First-principles data

Task: estimate the optB88-vdW result for BiGeSbTe4 in R3m, #160.
Answer: conventional cell volume (hexagonal axes) 696.1 Å³, number of atoms in the cell 21 and volume per atom 33.15 Å³

Q: What does SevenNet-l3i5 (machine-learned potential) give for RbO in Immm?
A: The cell volume (8 atoms) is 186.9 Å³.

Task: estimate the r²SCAN result for Na3SbO4 in P2/c.
Answer: unit cell volume (Z = 2) 193.9 Å³

Q: What does r²SCAN+rVV10 give for HNSr in R3m, #160?
A: The unit-cell volume (hexagonal axes) is 123.5 Å³ and the number of atoms in the cell is 9.

Task: estimate the GGA-PBEsol result for BeCd2SeTe2 in Imm2, #44.
Answer: cell volume 332.6 Å³ and number of formula units Z 2

Q: What does r²SCAN give for Fe3C in P6322?
A: The cell volume is 81.36 Å³ and the number of formula units Z is 2.

Q: What does r²SCAN+SOC give for Al4PbPt in P4/mmm, #123?
A: The unit cell volume is 121.2 Å³, the number of atoms in the cell is 6 and the volume per atom is 20.21 Å³.

Q: What does PET-MAD-S 1.6 (machine-learned potential) give for Ag2CuIn2 in C2/m, #12?
A: The volume of the conventional unit cell is 185.6 Å³ and the number of formula units Z is 2.

Q: What does PET-OMat-S (machine-learned potential) give for AsP3TlY3Zn in R3m, #160?
A: The unit cell volume (hexagonal axes) is 837.2 Å³ and the number of atoms in the cell is 27.

Q: What does r²SCAN+rVV10 give for SnCl2·2H2O in P21/c, #14?
A: The conventional cell volume is 513.7 Å³ and the number of atoms in the cell is 36.

Q: What does r²SCAN give for BrCdPZn in I212121, #24?
A: The cell volume (Z = 4) is 422.9 Å³.

Q: What does GGA-PBEsol give for A15 GeTa3?
A: The volume of the conventional unit cell is 134.4 Å³ and the number of formula units Z is 2.